First-principles data

LiZrRhGe (F4̄3m)
functional: PET-OMAD-S (machine-learned potential)
B0: 140 GPa

CuFeV₄O₁₂ (C2)
functional: r²SCAN+U
B0: 68 GPa

Lu₂CuO₄ (I4/mmm)
functional: r2SCAN
B0: 172 GPa

BaGa₁₂O₁₉ (P6₃mc)
functional: r2SCAN
B0: 186 GPa

Mn₃Co₄Ga (I4/mmm)
functional: r2SCAN
B0: 198 GPa

Rb3RhO4 (I4/mmm)
functional: MACE-MPA-0 (machine-learned potential)
B0: 32 GPa

PrRhGe₃ (I4mm)
functional: r2SCAN
B0: 107 GPa

La₅B₄N₉ (Pbcm)
functional: r2SCAN
B0: 133 GPa

Mg2IrPt (Fm-3m)
functional: r2SCAN
B0: 150 GPa

Hf₂VAl₃ (R3̄m)
functional: r2SCAN
B0: 128 GPa

HgBe₄S₂Te₃ (R3m)
functional: PET-OMAD-S (machine-learned potential)
B0: 62 GPa

ThPt₂Si₂ (P4/nmm)
functional: r2SCAN
B0: 181 GPa

Sr₂MgAu₄Al₃ (P4̄m2)
functional: r2SCAN
B0: 75 GPa

Nb₅PdAu₄ (P4/mmm)
functional: r2SCAN
B0: 194 GPa

Co₄Pd₃Pt (I4/mmm)
functional: PBEsol
B0: 221 GPa

Sc4Ru3Ag (R-3m)
functional: r2SCAN
B0: 135 GPa

Y₆PdAg₅ (Cmmm)
functional: r2SCAN
B0: 76 GPa

Sr₂Pt₃CuAl₄ (P4̄m2)
functional: r2SCAN
B0: 98 GPa

CoFeSe₄ (P2/m)
functional: r²SCAN+rVV10
B0: 51 GPa

Na₃AgO₂ (Ibam)
functional: r²SCAN+rVV10
B0: 61 GPa

MoCo₂Ni (P4/mmm)
functional: PET-OMat-S (machine-learned potential)
B0: 232 GPa

LaRh₂Cu₄ (I4/mmm)
functional: r2SCAN
B0: 143 GPa

NbVPt₂ (P4/mmm)
functional: r2SCAN
B0: 256 GPa

Nb₃S₂ (I4/mmm)
functional: r²SCAN+rVV10
B0: 83 GPa

Ni₄Pd₁₃Sn₃ (P4mm)
functional: r2SCAN
B0: 176 GPa

TlInS₂-III
functional: r²SCAN+rVV10
B0: 57 GPa

Sc₃MnGa₂ (Cmmm)
functional: r2SCAN
B0: 78 GPa

La₂SnS₅ (Pbam)
functional: r2SCAN
B0: 78 GPa

W₃TaSe₄Te₄ (Pmm2)
functional: rVV10
B0: 44 GPa

Sr₃ZnPtO₆ (R3̄c)
functional: r2SCAN
B0: 121 GPa

D88 Zr₅Si₃
functional: r2SCAN
B0: 133 GPa

HfTi₃N₂ (P3̄m1)
functional: r2SCAN
B0: 179 GPa